Simulation summary

Crystal  Symmetry  Case  Functional  Remark  Result
Cu2ZnSn0.625Ge0.375S4  Pmn2_1  disordered solid solution  r²SCAN  -  formation energy per atom -0.56 eV per atom
Pd2Ni2Si  Cmm2  2/2 superlattice  GGA-PBEsol  -  average volume per atom 13.2 Å³/atom
GaSr2BaO4F  I4/mcm  Si dopant on a Ga site, at the chemical potential limit most favorable to the defect  r²SCAN with HSE06 band edges  further charges may be stable  charge-state +1 formation energy (EF at the VB maximum) -3.19 eV
Ba2LaC3O9F  P2_1/m  -  r²SCAN  -  RMS atomic displacement (C, a axis, 298 K) 0.087 Å; square root of the b-axis mean-square displacement of C at 298 K 0.085 Å; rms displacement of C along c at 298 K 0.091 Å; RMS atomic displacement (O, a axis, 298 K) 0.108 Å; square root of the b-axis mean-square displacement of O at 298 K 0.101 Å; rms displacement of O along c at 298 K 0.117 Å
berndtite (SnS2)  P-3m1  Sn antisite on the S site, at the chemical potential limit most favorable to the defect  r²SCAN+rVV10 with HSE06 band edges  further charges may be stable  charge-state -2 formation energy (EF at the VB maximum) 6.86 eV
Zn2Au10Sr  Fmmm  -  r²SCAN  -  density of states at the Fermi level 0.27 per eV per atom
In2S3  P-31m  -  r²SCAN+rVV10  -  magnetic moment per atom 0.00 μB per atom
InMgScCa  F-43m  -  r²SCAN  -  average volume per atom 25.3 Å³/atom
NpNBr  R-3m  -  r²SCAN+rVV10  -  energy above the convex hull 48 meV atom⁻¹; cohesive energy 5.51 eV per atom; density 8.56 g/cm³; energy of formation including the spin-orbit interaction -1.792 eV per atom
I4/m Ga2Te5(101)/Pnma YScO3(100) junction  -  -  r²SCAN+rVV10  -  work of separation per unit area 0.87 J/m²; minimum atom–atom distance between film and substrate 1.86 Å; interface dipole potential step ΔV 0.80 eV
C3H4ON2S  P-1  -  HSE06  -  calculated smallest direct gap 3.89 eV; calculated electronic band gap Eg with SOC included 3.80 eV
BaKPO4  Pnma  -  r²SCAN  -  wavenumber of the most intense infrared band 1015 cm-1; absolute infrared intensity of the most intense band 995 km/mol; combined IR intensity of all vibrational modes 3862 km/mol; frequency of the highest polar LO mode 1099 cm-1
Pd3Ni4V  I4/mmm  -  r²SCAN  -  mean Bader effective charge QB of V 1.20 e; mean Bader effective charge QB of Ni -0.02 e; mean Bader effective charge QB of Pd -0.37 e
InY3N  Pm-3m  -  PET-OMAD-S (machine-learned potential)  -  bulk modulus B 87 GPa
SmCoSe2O6Cl  P-1  -  HSE06  4f levels left out  calculated bandgap 4.55 eV
NbScO4  C2/m  n-type carriers  HSE06+SOC  -  thermoelectric power (TEP) at 600 K with doping of 1e+18 per cubic centimetre -602 μV/K; thermoelectric power (TEP) at 600 K with doping of 1e+19 per cubic centimetre -405 μV/K; thermoelectric power (TEP) at 600 K with doping of 1e+20 per cubic centimetre -215 μV/K; thermoelectric power (TEP) at 600 K with doping of 1e+21 per cubic centimetre -70 μV/K
CuAu5Bi4  I4  -  r²SCAN  -  average volume per atom 22.6 Å³/atom
KHg(SO4)2  P-3  -  r²SCAN  -  saturation magnetization 0.067 T; P(EF) -100 %
Sc5CSe4  I4/m  -  HSE06  -  calculated bandgap 0.00 eV
CuV  Pmma  using the VPt cell parameters  MS-B86bl  -  calculated bandgap 0.00 eV
TiRb2TeSe2  C2/m  -  r²SCAN+rVV10  -  principal EFG component Vzz at the Ti site 4.13 ×10²¹ V/m²; titanium electric field gradient (EFG) asymmetry parameter 0.36; size of the Ti NMR quadrupolar coupling CQ 24.7 MHz; maximum titanium nuclear quadrupole resonance (NQR) frequency 5.22 MHz; principal EFG component Vzz at the Te site 5.57 ×10²¹ V/m²; tellurium electric field gradient (EFG) asymmetry parameter 0.92
stillwellite-type LaSiBO5  P3_1  Si antisite on the B site, at the chemical potential limit most favorable to the defect  r²SCAN with HSE06 band edges  -  charge-state +1 formation energy (EF at the VB maximum) -3.12 eV; charge-state 0 formation energy (EF at the VB maximum) 2.24 eV; charge-state -1 formation energy (EF at the VB maximum) 7.07 eV
AlAu6Sr  R-3m  -  r²SCAN  -  C11 146 GPa; C12 80.2 GPa; C13 66.4 GPa; C33 119 GPa; C44 2.8 GPa; C14 -3.1 GPa
RhNi6Co  P4/mmm  -  r²SCAN  -  bare plasma frequency ωpl 5.69 eV; root mean square (RMS) electron velocity on the Fermi surface 3.79 ×10⁵ m/s; ρ0λ product 7.73 ×10⁻¹⁶ Ω m²; ωp,min 5.67 eV; plasma frequency along the direction where it is highest 5.72 eV; ρλ along the most favorable axis 7.62 ×10⁻¹⁶ Ω m²
ZnAuAgHf  F-43m  -  r²SCAN  -  shortest Ag–Au distance 2.82 Å; shortest Hf–Au distance 2.82 Å; shortest Hf–Zn distance 2.82 Å
VMnMg6O8  Fm-3m  -  r²SCAN+U  -  maximum local magnetic moment 4.17 μB; saturation magnetization 0.15 T; energy advantage of parallel spin alignment over the best alternative arrangement -29 meV per magnetic atom
LaSc3As4Se4  Pm  -  HSE06  -  formation energy per atom -1.44 eV per atom
MgZnTe2  P3m1  -  r²SCAN+SOC  -  Seebeck coefficient Sa of the undoped material at 900 K -641 μV/K; undoped c-axis Seebeck coefficient at 900 K -550 μV/K
ZnY2Se4  Fd-3m  Se antisite on the Zn site  r²SCAN+rVV10 with HSE06 band edges  further charges may be stable  zero-phonon line energy E_ZPL for capture of an electron by the defect with charge +1 0.77 eV; Franck–Condon relaxation energy on electron trapping by the +1 charge state 0.41 eV; mean phonon energy ħω for electron capture at q = +1 20 meV; lower bound to the Huang-Rhys S factor for electron capture at a centre in charge state +1 20.8; classical barrier for nonradiative electron capture in the +1 charge state 0.08 eV; luminescence band maximum for radiative capture of an electron by the defect with charge +1 0.36 eV
Zn3As2O8  C2/c  -  r²SCAN shifted to the HSE06 gap  -  photon energy hν at the 1 per micron onset of direct absorption 4.73 eV; calculated offset of the absorption onset above the band gap 0.23 eV; photon energy hν at the 10 per micron onset of direct absorption 5.54 eV; direct absorption coefficient at 589 nm 0.00 per μm; ideal solar cell efficiency η (thickness L = 0.5 μm, direct absorption) 0.0 %
Hf2CS MAX phase  -  -3% (0001) biaxial strain  SCAN  -  density of states within about 0.2 eV of the Fermi energy 0.156 states/eV per atom
BiAg6Au2  Immm  under an applied pressure of 1.5 GPa  HSE06  doubtful: the k-mesh, or the interpolation on it, may be too coarse  density of states within about 0.2 eV of the Fermi energy 0.214 states/eV per atom